Simulation summary

PET-OMat, harmonic, at constant volume, on a structure that the potential relaxed and DFT didn't predicts that MnNi6Ge4Si2 [P6/mmm] has a harmonic heat capacity at 298 K by a learned potential of 300 J/(mol K).

PBEsol gives LaSnPb2 [P4/mmm] a mean linear thermal expansion coefficient at 300 K of 17.43 10⁻⁶/K, a mean Grüneisen parameter at 300 K of 2.040, a heat capacity at constant pressure at 300 K of 103.40 J/(mol K) and an entropy at 298.15 K of 208.20 J/(mol K).